Computed values

Q: What does r²SCAN+rVV10 and r²SCAN give for AgCuAl2Te4 [I-4]?
A: The strongest infrared line is 315 cm-1, the strongest infrared line's intensity is 624 km/mol, the total infrared intensity is 1628 km/mol and the highest polar longitudinal frequency is 331 cm-1.

Q: What does PET-OMat-S (machine-learned potential) give for tetragonal Co2ReTi3 [#123]?
A: The lowest optical phonon at the zone centre (negative if imaginary) is 95.88 cm⁻¹.

Q: What does r²SCAN+U give for triclinic Cr2Fe3O24P6V [#1]?
A: The formation energy is -2.30 eV/atom.

Task: estimate the r²SCAN result for hexagonal GePdSc [#189].
Answer: rms displacement at 298 K (Sc, c) 0.082 Å, rms displacement at 298 K (Sc, perpendicular to c) 0.084 Å, rms displacement at 298 K (Pd, c) 0.109 Å, rms displacement at 298 K (Pd, perpendicular to c) 0.079 Å, rms displacement at 298 K (Ge, c) 0.073 Å and rms displacement at 298 K (Ge, perpendicular to c) 0.084 Å

Task: estimate the r²SCAN result for tetragonal CaLa2Sn2 [#127].
Answer: formation energy -0.88 eV/atom

Task: estimate the r²SCAN with HSE06 band edges result for nitrogen substituting for oxygen in triclinic FO17Pr5Se3Si2 [#2] (Wyck. 2i, x/a = 0.36, y/b = 0.67, z/c = 0.09).
Answer: emission width at 300 K (electron capture at charge 0) 0.59 eV

Q: What does r²SCAN give for the (1 1 1) surface of cubic GaSi64 [#215] (terminated by 16 Si over 15 Si and, on the other side, terminated by Ga over 16 Si)?
A: The mean surface energy is 1.48 J/m² and the mean tensile surface stress averaged over directions is 0.4 N/m.

Task: estimate the rVV10 result for orthorhombic ClLaSe [#59] (remark: without LO-TO splitting).
Answer: highest zone-center phonon frequency 194 cm-1

Task: estimate the r²SCAN result for CsTh2(PO4)3 [C2/c].
Answer: net magnetic moment 0.00 μB/atom

Task: estimate the r²SCAN result for tetragonal BiGaPt2Zr2 [#122].
Answer: electronic permittivity 17.7, ionic permittivity 4.23, refractive index 4.21, birefringence 0.011, reflectance below the gap 0.379 and electronic polarisability 25.9 Å³ per formula unit

Q: What does r²SCAN give for the (1 0 1) surface of tetragonal GeNa2O5Ti [#129] (same orientation, cut at a different position) (remark: may be polar)?
A: The surface energy is 1.21 J/m2.

Task: estimate the r²SCAN result for hexagonal Co12P7Tm2 [#174].
Answer: mean Bader charge (Tm) 1.66 e, mean Bader charge (Co) 0.12 e and mean Bader charge (P) -0.67 e

Task: estimate the MACE-MPA-0 (machine-learned potential) result for RbLaTl2Br6 [R3].
Answer: volume 44.7 Å³/atom

Q: What does r²SCAN give for hexagonal HoK3O7Si2 [#193]?
A: The rms displacement along one axis at 0 K (K) is 0.061 Å, the rms displacement along one axis at 0 K (Ho) is 0.030 Å, the rms displacement along one axis at 0 K (Si) is 0.041 Å and the rms displacement along one axis at 0 K (O) is 0.062 Å.

Q: What does r²SCAN + spin-orbit coupling give for tetragonal Co5FeIn4 [#123]?
A: The spin magnetisation is 0.46 T.

Task: estimate the r²SCAN result for orthorhombic Ba2Pt2Zn [#71].
Answer: reflectance (450 nm) 42 %, reflectance (550 nm) 43 %, reflectance (633 nm) 42 % and reflectance (650 nm) 42 %

Task: estimate the the Bethe-Salpeter equation (on r²SCAN's bands) result for CaHBr [P4/nmm].
Answer: binding energy of the lowest singlet exciton by the Bethe-Salpeter equation 0.517 eV, height of the lowest singlet exciton above the lowest triplet 389.6 meV, separation of the lowest singlet from the first that isn't dark 95 meV and height of the first bright exciton above the lowest singlet 95 meV

Task: estimate the the RPA on formation and cohesion (on r²SCAN's orbitals) result for tetragonal Cu6La2P5 [#139].
Answer: formation energy by the RPA -0.576 eV per atom

Task: estimate the r²SCAN+U result for trigonal CoF6MnZn [#163].
Answer: energy above hull 15 meV/atom and density 4.51 g/cm³

Q: What does LDA give for tin substituting for arsenic (next to 3 Ga and 1 In) in monoclinic As2Ga3InN2 [#6] (substituted fraction x = 1/8) (remark: doubtful: it includes the strain energy of another functional's geometry)?
A: The substitution energy is 1.65 eV.

Task: estimate the HSE result for triclinic O13Te5Y2 [#2].
Answer: calculated layer band gap 4.37 eV

Q: What does r²SCAN give for C8H14N2O7S2 [P2/c]?
A: The r2SCAN gap without the coupling is 3.91 eV.

Q: What does HSE give for the (40-1) surface of InCr5Se8 [Cm] (ending in 2 Se over Cr and CrSe, from the bulk band edges)?
A: The surface ionization energy is 5.72 eV.

Q: What does r²SCAN give for monoclinic CoGe2Sr2 [#12]?
A: The formation energy is -0.42 eV/atom.

Q: What does r²SCAN give for LiNbO3 [C2/m]?
A: The distance to the next valence band is 0.16 eV.

Q: What does r²SCAN give for tetragonal Au14CuPd [#123]?
A: The field gradient Vzz (Cu) is -0.29 ×10²¹ V/m², the field gradient's asymmetry (Cu) is 0.00, the quadrupole coupling size (Cu) is 1.54 MHz and the highest NQR line (Cu) is 0.769 MHz.

Task: estimate the r²SCAN result for RuSe2 [Pa-3].
Answer: shear modulus 103 GPa, Young's modulus 252 GPa, Poisson ratio 0.22, density 8.08 g/cm³, hydrostatic bulk modulus 149 GPa and universal anisotropy index 0.30
In the lab, it shows a density of 8.25 g/cm³ (pyrite).

Task: estimate the r²SCAN result for orthorhombic Ge2LiN3 [#36].
Answer: powder d 3.39 pm/V, largest d with pump and harmonic polarised alike 4.69 pm/V and Miller ratio 0.061 pm/V

Task: estimate the r²SCAN + spin-orbit coupling result for orthorhombic BaCuLaSeTe2 [#63] (remark: The undoped crystal's own electrons and holes change the coefficient by 10 μV/K or more up to 10¹⁸ per cm³ at 900 K, and the second set's often at heavier doping and lower temperature too. Those values hang on the gap, and on giving electrons and holes the same relaxation time. r2SCAN usually makes a gap too narrow. HSE06 gives these bands a gap of 1.22 eV).
Answer: undoped conductivity over relaxation time (a, 600 K) 0.00075 ×10¹⁸ per Ω m s, undoped conductivity over relaxation time (a, 900 K) 0.028 ×10¹⁸ per Ω m s, undoped conductivity over relaxation time (b, 600 K) 0.00046 ×10¹⁸ per Ω m s, undoped conductivity over relaxation time (b, 900 K) 0.017 ×10¹⁸ per Ω m s, undoped conductivity over relaxation time (c, 600 K) 0.00026 ×10¹⁸ per Ω m s and undoped conductivity over relaxation time (c, 900 K) 0.0098 ×10¹⁸ per Ω m s

Q: What does SOGGA give for Co3Ni8 [C2/m] (remark: doubtful: it includes the strain energy of another functional's geometry)?
A: The formation energy is 0.00 eV/atom.

Q: What does r²SCAN+rVV10 give for monoclinic Ir2NbTe6 [#12]?
A: The resistivity times mean free path along worst axis is 46.2 ×10⁻¹⁶ Ω m².

Task: estimate the HSE result for orthorhombic C3HfNTi3 [#38] (remark: doubtful: it includes the strain energy of another functional's geometry).
Answer: formation energy -1.22 eV/atom